First-principles data

Q: What does r2SCAN+rVV10 give for amorphous 22TiO2·78TeO2 (remark: a learned potential made the glass; this method failed its lab check; its conductivities tend to be low)?
A: The Allen-Feldman thermal conductivity at 300 K is 0.604 W/(m K) and the thermal diffusivity at 300 K is 0.281 mm²/s.